DFT results

At the r²SCAN level, Ba$_2$Zn$_4$SnGe$_3$ (barium zinc tin germanide) [P$\bar{4}$m2] shows an absorption of a small sphere in water (400 to 700 nm) of 11 μm²/μm³ and an absorption of a small sphere in water (700 to 1350 nm) of 6.7 μm²/μm³. At the r²SCAN level, Sc2RuGe2 [C2/m] shows an absorption of a small sphere in water (400 to 700 nm) of 13 μm²/μm³ and an absorption of a small sphere in water (700 to 1350 nm) of 5.2 μm²/μm³.